MS2 predicts that trigonal HgMg2PbSe4 (No. 156) (superlattice with 1/1 periodicity) has an E_form of -0.76 eV per atom. r2SCAN meta-GGA gives monoclinic Ca3Ga2N4 (No. 15) a bulk elastic modulus of 117 GPa. r²SCAN+rVV10 predicts that rutile-type zirconium dioxide has an E_form of -3.73 eV per atom. In experiments on ZrO2 (monoclinic, P21/c), the formation enthalpy is -263.1 kcal/mol (298 K). DFT-LDA gives trigonal Cd4Hg2STe5 (No. 156) (+1% axial strain in the [0001] direction) an average volume per atom of 32.2 Å³ per atom.